1. Rb3Tl2I5 (space group C2/m), interstitial I: r²SCAN+rVV10 with HSE06 band edges zero-phonon line for electron capture in charge state 0 1.90 eV, relaxation energy for electron capture in charge state 0 0.88 eV, average phonon energy ⟨ħω⟩ for electron trapping at a defect of charge 0 12 meV, classical NMP barrier (e⁻ capture, initial charge state 0) 0.30 eV, emission peak energy for radiative electron capture in charge state 0 1.03 eV, full width at half maximum of the emission band at 300 K for electron capture at charge 0 0.51 eV
2. SbAsO4 (space group P21/m, #11), substitutional Sn on the Sb site (Sn_Sb): r²SCAN+rVV10 with HSE06 band edges zero-phonon line for electron capture in charge state 0 2.82 eV, relaxation energy for electron capture in charge state 0 1.00 eV, average phonon energy ⟨ħω⟩ for electron trapping at a defect of charge 0 55 meV, Huang–Rhys factor (lower bound) for electron capture in the 0 charge state 18.0, classical NMP barrier (e⁻ capture, initial charge state 0) 0.83 eV, emission peak energy for radiative electron capture in charge state 0 1.82 eV
3. wollastonite (CaSiO3) (space group P-1, #2), Ca vacancy (V_Ca), Wyckoff position 2i (0.03, 0.25, 0.01): r²SCAN with HSE06 band edges zero-phonon line for electron capture in charge state -1 3.99 eV, relaxation energy for electron capture in charge state -1 1.23 eV, average phonon energy ⟨ħω⟩ for electron trapping at a defect of charge -1 69 meV, Huang–Rhys factor (lower bound) for electron capture in the -1 charge state 17.9, classical NMP barrier (e⁻ capture, initial charge state -1) 1.53 eV, emission peak energy for radiative electron capture in charge state -1 2.75 eV
4. Li2O2 (space group P-62m), interstitial H: r²SCAN with HSE06 band edges (remark: further charges may be stable) zero-phonon line for electron capture in charge state 0 2.68 eV, relaxation energy for electron capture in charge state 0 1.66 eV, average phonon energy ⟨ħω⟩ for electron trapping at a defect of charge 0 94 meV, Huang–Rhys factor (lower bound) for electron capture in the 0 charge state 17.5, classical NMP barrier (e⁻ capture, initial charge state 0) 0.16 eV, emission peak energy for radiative electron capture in charge state 0 1.02 eV
5. O1-NiO2, substitutional vanadium on the Ni site: r²SCAN+rVV10 with HSE06 band edges (remark: further charges may be stable) zero-phonon line for hole capture in charge state 0 1.63 eV, E_rel (h⁺ capture at q = 0) 0.12 eV, Eem (radiative h⁺ capture, initial charge 0) 1.52 eV, photoluminescence linewidth at 300 K for recombination of a valence-band hole with the defect in charge state 0 0.18 eV
6. rocksalt RbH (space group Fm-3m, #225), interstitial H (H_i): r²SCAN+rVV10 with HSE06 band edges zero-phonon line for hole capture in charge state -1 2.54 eV, E_rel (h⁺ capture at q = -1) 1.68 eV, Eem (radiative h⁺ capture, initial charge -1) 0.85 eV, photoluminescence linewidth at 300 K for recombination of a valence-band hole with the defect in charge state -1 0.75 eV
7. Sr4RhTaO8 (space group Cmmm), La on Sr's site, site 4i at 0 0.35 0: r²SCAN with HSE06 band edges zero-phonon line for hole capture in charge state 0 2.97 eV, E_rel (h⁺ capture at q = 0) 1.24 eV, mean phonon energy Eph for capture of a hole by the 0 charge state 56 meV, HR factor S, lower limit (h⁺ capture, charge state 0) 22.4, ΔEb (classical, nonradiative hole capture, q = 0) 0.60 eV, Eem (radiative h⁺ capture, initial charge 0) 1.72 eV
8. α-NbO2 (space group I41/a, #88), O vacancy (V_O), 16f site at (0.12, 0.01, 0.26): DFT-HSE06 (remark: further charges may be stable; The perfect crystal gains by a distortion that a defect or a carrier set off in another calculation, so it is probably unstable at 0 K, and these numbers are for the undistorted form) zero-phonon line for hole capture in charge state 0 0.81 eV, E_rel (h⁺ capture at q = 0) 0.41 eV, mean phonon energy Eph for capture of a hole by the 0 charge state 55 meV, ΔEb (classical, nonradiative hole capture, q = 0) 0.10 eV, Eem (radiative h⁺ capture, initial charge 0) 0.40 eV, photoluminescence linewidth at 300 K for recombination of a valence-band hole with the defect in charge state 0 0.40 eV